Calculated properties

r²SCAN+U gives Cu3Mn2F12·12H2O [P-1] an energy above hull of 0.0 meV/atom and a density of 2.74 g/cm³.
DFT-r2SCAN gives monoclinic AgAlSeS [Cc] a largest Pockels coefficient of 2.59 pm/V, a largest n3r of 35.7 pm/V and a largest n3r over the permittivity along the field of 4.35 pm/V.
r²SCAN+rVV10 gives rhombohedral Na$_3$La$_3$PaS$_8$ [R$\bar{3}$m] an energy above hull of 50 meV/atom, a cohesive energy of 5.24 eV/atom, a density of 4.07 g/cm³ and a formation energy with spin-orbit coupling of -2.070 eV/atom.
r²SCAN+rVV10 predicts that monoclinic CaAu$_2$GeSe$_2$S$_2$ [C2] has a mean electron mass of 0.32 m_e.